Calculated properties

With r2SCAN+rVV10 with HSE06 band edges, we obtain for hexagonal AlB2 (0001) on top of tetragonal Zr3GeO8 (001) (remark: this method failed a lab check: a barrier's change between two metals on one substrate) a Schottky barrier to the conduction band of 1.23 eV and a Schottky barrier to the valence band of 4.49 eV.
With r2SCAN+rVV10, we obtain for C2H6AlF4N5 [Fdd2] an EFG Vzz (Al) of 0.93 ×10²¹ V/m², an Al-site field-gradient asymmetry parameter of 0.78, a magnitude of e²qQ/h at the Al site of 3.30 MHz and a highest-frequency Al NQR line of 0.904 MHz.
Calculations on TaPd4Pt4 [I4/mmm] with DFT-r2SCAN yield a R(450 nm) of 61 %, a R(550 nm) of 59 %, a R(633 nm) of 61 % and a R(650 nm) of 62 %.
With HSE06+D3, we obtain for 3R-molybdenum diselenide (ε_[11-20] = -2%, uniaxial) a min. optical phonon freq. at Γ (imag. as negative) of 177.7 cm⁻¹.
Calculations on ZrPt9Zn2 [P4/mmm] with DFT-r2SCAN yield an interband ε2 at 0.5 eV of 52, an interband ε2 at 0.75 eV of 44, an interband ε2 at 1 eV of 40, an interband ε2 at 1.25 eV of 29, an interband ε2 at 1.5 eV of 23 and an interband ε2 at 2 eV of 31.
With DFT-r2SCAN, we obtain for Y4RuPt3 [P4/mmm] a colour parameter L* of 78, an a* coordinate in CIELAB color space of 1, a b* (CIELAB color) of 14 and a CIELAB chroma C* of 14.
With DD-r2SCANH with spin-orbit coupling, we obtain for ScInS3 [Fddd] a bandgap difference (lowest direct − fundamental, DD-r2SCANH) of 0.21 eV.
Calculations on ErVB4 [Pbam] with DFT-r2SCAN yield a real dielectric function ε1(633 nm) of 5.6 and an Im(ε) at 633 nm of 18.
With DFT-r2SCAN, we obtain for SrRh2As2 [I4/mmm] a formation energy from the elements of -0.90 eV/atom.
With r2SCAN+rVV10 with HSE06 band edges, we obtain for a Mg-on-Cd antisite (Mg_Cd) in Mg2CdTe3 [Cc] (in the growth limit that most favours this defect) a formation energy (EF = Eg/2) of 0.00 eV.
Calculations on KLaSiO4 [Pnma] with an estimate of Ce³⁺'s light (r2SCAN+U ΔSCF and a learned potential's force constants, scaled to measurement) yield an estimated Eem (Ce³⁺, 5d→4f) of 2.80 eV.
Calculations on a (100) slab of WO(PO4) [Pna21] (terminated by O over P) with r2SCAN+U yield a magnetic moment within the atomic spheres of the uppermost W atoms of 0.42 μ_B.
Calculations on an anosovite-type Ta3N5 (110)/tetragonal WO3 (001) junction with r2SCAN+rVV10 with HSE06 band edges yield a valence band offset (Ta3N5 relative to WO3) of 1.84 eV and a conduction band offset (Ta3N5 relative to WO3) of 2.41 eV.
Calculations on Cs2MgTiSi2 [P-4m2] with DFT-r2SCAN yield a net magnetization of 0.00 μB per atom.
With DFT-r2SCAN, we obtain for B4AsP3 [I-42m] a crystallographic density Dx of 3.61 g cm⁻³, an E_hull (compound itself excluded from the hull) of 13 meV per atom and a cohesive energy of 5.11 eV/atom.
Calculations on O incorporated on the F sublattice (O_F) in β-barium hexafluorozirconate (Wyck. pos. 8m, x/a = 0, y/b = 0.07, z/c = 0.16) with r2SCAN with HSE06 band edges (remark: further charges may be stable) yield a zero-phonon energy for electron capture at a centre of charge 0 of 5.15 eV, a relaxation energy for electron capture in charge state 0 of 2.22 eV, an average phonon energy for electron capture in charge state 0 of 52 meV, a lower-bound Huang-Rhys factor for capture of an electron by the defect with charge 0 of 42.9 and a luminescence band maximum for radiative capture of an electron by the defect with charge 0 of 2.93 eV.